At the r2SCAN meta-GGA level, kesterite-type CZTS shows a cv at 298 K of 0.414 J/(g K). According to r2SCAN meta-GGA, orthorhombic IrFe5Ti6 in Cmmm, No. 65 has an average Ti Bader charge of 1.30 e, an average Fe Bader charge of -1.13 e and an average Ir Bader charge of -2.20 e. At the PET-OMat-S (machine-learned potential) level, Zr2Nb2B3 in C2/m shows a lowest zone-center optical phonon frequency (negative if imaginary) of 157.9 cm-1. According to HSE06 hybrid DFT, monoclinic VGaF4 in C2/c, No. 15 has a clamped-ion dielectric permittivity ε(∞) of 3.19, a refractive index of 1.79, a birefringence Δn of 0.052, a below-bandgap Fresnel reflectance of 0.080 and a high-frequency polarizability α∞ of 8.35 Å³ per formula unit. At the r2SCAN meta-GGA level, tetragonal Be4Te3Se in P-4m2, No. 115 shows a mn* parallel to the (001) plane of 0.29 m_0 and an effective electron mass in the c direction of 1.3 m_0. At the HSE06 hybrid DFT level, orthorhombic Ba2AsO3N in Pnma, No. 62 shows a computed electronic band gap of 4.55 eV. According to r2SCAN meta-GGA, hexagonal Cu3Pt2Sr in P6/mmm, No. 191 has a resistivity–mean free path product along the worst axis of 15.9 ×10⁻¹⁶ Ω m². According to r²SCAN with HSE06 band edges, the v_Sn defect in trigonal SnGaBaH in P3m1, No. 156 (μi fixed by the host's decomposition phases) has a ΔHf (EF = E_VBM + Eg/2) of 2.04 eV. According to r2SCAN meta-GGA, monoclinic ZnPt3Si5 in C2/c, No. 15 has an elastic tensor component C46 of -0.1 GPa. At the r2SCAN meta-GGA level, orthorhombic In5Sc3 in Cmmm, No. 65 shows a shear modulus of 37.5 GPa, a tensile modulus of 95.5 GPa, a Poisson coefficient of 0.27, a D_calc of 6.54 g/cm³, a B of 69.7 GPa and a Ranganathan–Ostoja-Starzewski anisotropy index of 0.09. According to HSE06 hybrid DFT, rhombohedral ErTlSe2 in R-3m, No. 166 has a S (undoped, 900 K) of 379 μV K⁻¹. At the r²SCAN with HSE06 band edges level, the v_Ga defect in monoclinic Ga2SrGe2O8 in P2_1/c, No. 14 (lattice site 4e (0.43, 0.08, 0.73), growth environment where the defect forms most readily) (remark: further charges may be stable) shows a defect formation energy ΔHD,q (q = -3, EF = EV) of 14.21 eV. At the r²SCAN+D3(BJ) level, monoclinic Bi4HgZnRb4Cs4 in C2/m, No. 12 (at 1.5 GPa) shows an effective mass of electrons of 0.26 m_0. At the PET-OMat-S (machine-learned potential) level, Pd5Cd in Cmmm shows a V/N of 16.0 Å³/atom. At the r2SCAN meta-GGA level, SrPdP in P63/mmc shows an optical dielectric constant (real part, 633 nm) of -1.2 and an optical dielectric constant (imaginary part, 633 nm) of 11. At the HSE06 hybrid DFT level, a (11-20)-oriented surface of rhombohedral W2Ba3O9 in R-3c, No. 167 (terminated by Ba3O2 over O, from the bulk band edges) shows a surface ionization potential (IP) of 5.26 eV.